NiPNO5 in Pmn21, no. 31
functional: r2SCAN+U+rVV10
in-plane effective electron mass m*_e,∥: 8.5 m0
electron DOS effective mass: 26 m0
N_c at 300 K: 3.2e+21 cm⁻³
CB1–CB2 separation within the CBM spin channel: 0.00 eV
effective mass of a hole (m*_h): 17 m0
m_h* (∥ layers): 12 m0

CdSb2Se4 in C2/m, no. 12
functional: r2SCAN+rVV10
in-plane effective electron mass m*_e,∥: 0.20 m0
electron DOS effective mass: 0.36 m0
N_c at 300 K: 5.5e+18 cm⁻³
splitting between the lowest and second-lowest conduction bands: 0.71 eV
effective mass of a hole (m*_h): 0.60 m0
m_h* (∥ layers): 0.60 m0

LiCoCl3 in P21/m, no. 11
functional: r2SCAN+U+rVV10
in-plane effective electron mass m*_e,∥: 35 m0
electron DOS effective mass: 19 m0
N_c at 300 K: 2.1e+21 cm⁻³
CB1–CB2 separation within the CBM spin channel: 0.01 eV
effective mass of a hole (m*_h): 3.4 m0
m_h* (∥ layers): 4.7 m0

GeNTe in Cm, no. 8
functional: r2SCAN+rVV10
in-plane effective electron mass m*_e,∥: 0.26 m0
electron DOS effective mass: 2.0 m0
N_c at 300 K: 7.3e+19 cm⁻³
splitting between the lowest and second-lowest conduction bands: 0.41 eV
effective mass of a hole (m*_h): 3.1 m0
m_h* (∥ layers): 2.5 m0

NpSnCl5 in P21/m, no. 11
functional: r2SCAN+rVV10
in-plane effective electron mass m*_e,∥: 1.7 m0
electron DOS effective mass: 2.2 m0
N_c at 300 K: 8.4e+19 cm⁻³
CB1–CB2 separation within the CBM spin channel: 0.05 eV
valence-band density-of-states effective mass: 19 m0
VB effective density of states at 300 K: 2.1e+21 cm⁻³

FeThCl6 in C2/c, no. 15
functional: r2SCAN+U+rVV10
in-plane effective electron mass m*_e,∥: 20 m0
electron DOS effective mass: 18 m0
N_c at 300 K: 1.9e+21 cm⁻³
CB1–CB2 separation within the CBM spin channel: 0.12 eV
m_h* (∥ layers): 39 m0
valence-band density-of-states effective mass: 18 m0